Compound  Space group  expt.  Functional  Incompressibility [GPa]
tetragonal BiNiO$_{4}$  #109  -  r²SCAN  151
monoclinic AgHgS  #12  -  r2SCAN+rVV10  35
triclinic Ca$_{3}$C$_{3}$S  #1  -  r²SCAN  67
MnIr2Al4  R-3m  -  r²SCAN  168
scheelite-type LiLuF$_{4}$  -  bulk modulus = 85 GPa (tetragonal I4_1/a, Birch-Murnaghan fit to experimental P-V data)  BLYP  79
Y2Au  Pnma  -  r²SCAN  67
tetragonal NiRh$_{2}$Ir  #139  -  r²SCAN  282
CoMoN2  P63/mmc  -  r²SCAN  277
Be  P63/mmc  bulk modulus = 119 GPa (isothermal)  r²SCAN  125
BaMgZn2F8  P-1  -  r²SCAN  55
rhombohedral Ti$_{8}$C$_{5}$  #166  -  r²SCAN  180
Ti3ZnAlIn  I4/mmm  -  SevenNet-l3i5 (machine-learned potential)  115
monoclinic Sr$_{2}$In$_{2}$Bi$_{2}$As  #12  -  r2SCAN+rVV10  37
tetragonal ordered InP$_{0.5}$As$_{0.5}$  #115  -  r²SCAN  63
cubic PuB$_{12}$  #225  -  r²SCAN  224
hexagonal TaCr$_{2}$AlC$_{2}$  #194  -  PET-OMat-S (machine-learned potential)  161
hexagonal CaCuBi  #194  -  r2SCAN+rVV10  53
triclinic ordered ZnSi$_{0.5}$Ge$_{0.5}$P$_{0.5}$As$_{1.5}$  #1  -  MACE-MPA-0+D3(BJ) (machine-learned potential)  81
Ba2Ag(PO4)2  C2/m  -  r²SCAN  62
rhombohedral Zr$_{4}$Ru$_{2}$Rh  #166  -  r²SCAN  154
tetragonal VMnC  #123  -  r²SCAN  189
Mg4In15Ga  P4/mmm  -  r²SCAN  45
tetragonal LiMn$_{2}$Fe$_{3}$O$_{8}$  #96  -  r2SCAN+U  163
tetragonal La$_{2}$Hf$_{2}$O$_{5}$S$_{2}$  #139  -  r²SCAN  131
monoclinic TlLa$_{2}$VMo$_{2}$O$_{12}$  #15  -  PBEsol  84
monoclinic Y$_{5}$Ir$_{2}$  #15  -  r²SCAN  71
CaLaGa4  Immm  -  r²SCAN  63
Ca3Mg2Fe(CO3)6  P-1  -  r2SCAN+U  99
tetragonal La$_{3}$AuIn$_{2}$  #123  -  PBEsol  58
trigonal LiInMo$_{3}$O$_{8}$  #156  -  r2SCAN+U  191
Zn2SiSe4  I-42m  -  r²SCAN  43
monoclinic IrBiP  #14  -  r²SCAN  143